First-principles data

TiMn2O6 (#162) | r²SCAN | volume: 9.4 Å³ per atom
Ni_Pt at the PtSi(001)/Si(001) interface, impurity sheet density 0.84×10¹⁴ cm⁻² | r²SCAN (remark: another sort of site lies lower; the Fermi level reaches a band edge; an idealized interface; this method failed its lab check) | electron barrier: 0.74 eV | hole barrier: 0.04 eV
orthorhombic lanthanum scandate (001) with a rhombohedral Ba2NF(10-14) overlayer | r²SCAN+rVV10 | work of separation: 0.80 J/m² | shortest distance across: 2.36 Å | interface dipole: -1.35 eV
CV2 (#164), [11-20] axis strained by +2.4%, remaining dimensions unchanged | GFN1-xTB (tight binding) | lowest optical phonon at the zone centre (negative if imaginary): 143.7 cm⁻¹
Al2FeSc (#63), AFM, alternating (001) planes | r²SCAN (remark: doubtful: it includes the strain energy of another functional's geometry) | energy relative to the ferromagnetic start: 38.04 meV per Fe atom
Cu2PtHf3 (#164) | r²SCAN | plasma frequency: 3.28 eV | rms Fermi velocity: 2.95 ×10⁵ m/s | resistivity times mean free path: 14.6 ×10⁻¹⁶ Ω m² | lowest plasma frequency: 2.86 eV | highest plasma frequency: 3.47 eV | resistivity times mean free path along best axis: 13.3 ×10⁻¹⁶ Ω m²
Ni8GeP2 (#71) | r²SCAN | electrons per atom (filled shells, Ni 3d): 8.9 | band centre from the Fermi level (filled shells, Ni 3d): -2.28 eV | electrons per atom (filled shells, Ge 4s): 1.4 | band centre from the Fermi level (filled shells, Ge 4s): -10.35 eV | electrons per atom (filled shells, Ge 4p): 3.2 | band centre from the Fermi level (filled shells, Ge 4p): -5.01 eV
Y2TlCsS4 (#187), temp. 600 K | r²SCAN+rVV10 | median speed (heat carriers along the worst direction): 2.2 km/s | median lifetime (heat carriers along the worst direction): 20 ps
monoclinic zirconia(111) with a tetragonal TaRu(111) overlayer | r²SCAN+rVV10 (remark: this method failed a lab check: work of separation) | work of separation: 2.45 J/m²
SrLaAg10 (Pmmm) | r²SCAN | plasma frequency: 4.56 eV | rms Fermi velocity: 5.91 ×10⁵ m/s | resistivity times mean free path: 15.9 ×10⁻¹⁶ Ω m² | lowest plasma frequency: 3.36 eV | highest plasma frequency: 6.17 eV | resistivity times mean free path along best axis: 9.93 ×10⁻¹⁶ Ω m²
La2RhSi3 (P6/mmm) | r²SCAN | electrons per atom (filled shells, Si 3p): 2.9 | band centre from the Fermi level (filled shells, Si 3p): -3.06 eV
Ga2Te3 (I41md), +1.5% biaxial strain in the (001) plane, other dimensions held | r²SCAN | mean distance to the nearest neighbour: 2.613 Å | shortest distance from Te to its first shell of neighbours: 2.596 Å | longest distance from Te to its first shell of neighbours: 2.698 Å
YMn2Si2 (I4/mmm), (100) surface, 3.8 Å film | TM | density of states within about 0.2 eV of the Fermi level: 0.734 states/eV per atom | largest spin moment on one atom: 2.775 μB
Zn6La2Ge3 (#189) | r²SCAN | reflectance (450 nm): 59 % | reflectance (550 nm): 62 % | reflectance (633 nm): 58 % | reflectance (650 nm): 57 %
TaZn2N3 (#36) | r²SCAN | distance to the next valence band: 0.17 eV
P63/mcm Ti5Si3(0001) on P63/m Si3N4(0001) | r²SCAN+rVV10 | shortest distance across: 2.10 Å | interface dipole: -1.23 eV
Ru3Nb on amorphous ZrO2 | r²SCAN with HSE06 band edges (remark: a learned potential made the glass; doubtful) | hole barrier: 3.587 eV
ScRhSi3 (Cmmm) | r²SCAN | colour CIELAB (L*): 73 | colour CIELAB (a*): -1 | colour CIELAB (b*): -1 | colour CIELAB (C*): 1
KP7 (#57) | r²SCAN+rVV10 | energy above hull: 13 meV/atom | cohesive energy: 3.44 eV/atom | density: 2.24 g/cm³
Co2TaB (#14) | r²SCAN | resistivity times mean free path along worst axis: 70.1 ×10⁻¹⁶ Ω m²
P2N6H10S (#14), vacancy on the N sublattice, 4e site (0.17, 0.62, 0.68), in equilibrium with the decomposition products of the host | r²SCAN+rVV10 with HSE06 band edges (remark: further charges may be stable) | formation energy with Fermi level in mid gap: 1.82 eV
Y2O(CN2)2 (C2/c), at 600 K | r²SCAN | lattice thermal conductivity: 2.4 W/(m K) | isotopically pure lattice thermal conductivity: 2.4 W/(m K) | lattice thermal conductivity in 100 nm grains: 2.1 W/(m K) | lattice thermal diffusivity: 0.82 mm²/s | isochoric heat capacity: 2.95 MJ/(m³ K) | heat capacity weighted anharmonic linewidth percent of frequency: 4.5
GaFeF6 (#148) | r²SCAN+U | shear modulus: 43.9 GPa | Young's modulus: 92.2 GPa | Poisson ratio: 0.05 | density: 4.12 g/cm³ | hydrostatic bulk modulus: 27.9 GPa | universal anisotropy index: 3.0
Ga3PdSr (#107) | r²SCAN | mean Bader charge (Sr): 1.38 e | mean Bader charge (Pd): -1.02 e | mean Bader charge (Ga): -0.12 e
Ca2CuH5 (Ama2) | r²SCAN+rVV10 | density: 2.72 g/cm³ | energy above competing phases: -3 meV/atom | cohesive energy: 3.06 eV/atom
In2TeSe (#187) | r²SCAN+rVV10 shifted to the HSE06 gap | refractive index at 589 nm (across c): 3.17 | refractive index at 589 nm (along c): 3.19
Zn12Au7Sr2 (#174) | r²SCAN | states at Fermi level with spin-orbit coupling: 0.31 per eV per atom
InPt2La2 (#65) | r²SCAN | field gradient Vzz (La): 3.48 ×10²¹ V/m² | field gradient's asymmetry (La): 0.97 | quadrupole coupling size (La): 17.3 MHz | highest NQR line (La): 3.33 MHz | field gradient Vzz (In): -13.6 ×10²¹ V/m² | field gradient's asymmetry (In): 0.37
Ba3(VO)2(PO4)4 (P-1), K on Ba's site, site 2i at 0.42 0.79 0.41 | r²SCAN with HSE06 band edges (remark: further charges may be stable) | zero phonon line (electron capture at charge 0): 2.04 eV | relaxation energy (electron capture at charge 0): 1.14 eV | mean phonon energy (electron capture at charge 0): 72 meV | lower bound on the Huang Rhys factor (electron capture at charge 0): 15.8 | emission peak if radiative (electron capture at charge 0): 0.90 eV
ZnFeAlO4 (Imma) | r²SCAN+U | elastic constant (C11): 337 GPa | elastic constant (C12): 94.1 GPa | elastic constant (C13): 164 GPa | elastic constant (C22): 330 GPa | elastic constant (C23): 149 GPa | elastic constant (C33): 286 GPa
AlMg2Sc (#63) | r²SCAN | field gradient Vzz (Sc): -1.29 ×10²¹ V/m² | field gradient's asymmetry (Sc): 0.47 | quadrupole coupling size (Sc): 6.85 MHz | highest NQR line (Sc): 1.44 MHz | field gradient Vzz (Mg): 0.81 ×10²¹ V/m² | field gradient's asymmetry (Mg): 0.48
Ir4Sn3Si (Pm) | r²SCAN | elastic constant (C46): -6.7 GPa